First-principles data

3R-silver iron oxide, (11$\bar{2}$0)-oriented surface, top layer AgFeO$_2$, then AgFeO$_2$, from the bulk band edges by r2SCAN+U → conduction band minimum below the vacuum level 3.7 eV